Simulation summary

Q: What does DFT-r2SCAN give for Sr2ErRuO6 double perovskite (remark: 4f moments left out)?
A: The total spin moment is 0.00 μB/formula unit.

Q: What does r2SCAN+rVV10 give for tetragonal magnesium titanium selenide Mg2Ti2Se5 in I4/mmm?
A: The total spin moment is 0.00 μB/formula unit.